DFT results

With r2SCAN, we obtain for tetragonal Sr₂AgSn₈ in P4/mmm a stiffness coefficient c11 of 59.2 GPa, a stiffness coefficient c12 of 35.5 GPa, a stiffness coefficient c13 of 40.8 GPa, a stiffness coefficient c33 of 67.6 GPa, a stiffness coefficient c44 of 19.0 GPa and a stiffness coefficient c66 of 16.8 GPa.